Calculated properties

| Compound | Space group | System | Method | Remark | Result |
|---|---|---|---|---|---|
| FeB-type ZrGe(001) on a tetragonal Ba₄Sb₂O(001) substrate | - | - | r2SCAN+rVV10 with HSE06 band edges | this method failed a lab check: a barrier's change between two metals on one substrate | ΦBn 0.372 eV; ΦBp 0.584 eV |
| Bi2TiO5 | Pnma | electrons | r2SCAN + SOC | - | Seebeck coefficient (1e+18 cm⁻³ doping, 300 K) -641 μV/K; Seebeck coefficient (1e+19 cm⁻³ doping, 300 K) -443 μV/K; Seebeck coefficient (1e+20 cm⁻³ doping, 300 K) -249 μV/K; Seebeck coefficient (1e+21 cm⁻³ doping, 300 K) -83 μV/K |